DFT results

When Cd2Al2S4Se (space group P-3m1, no. 164) is calculated with PET-OMat-S+D3(BJ) (machine-learned potential), the volume of the conventional unit cell (Z = 1) is 194.3 Å³ and the volume per atom is 21.59 Å³.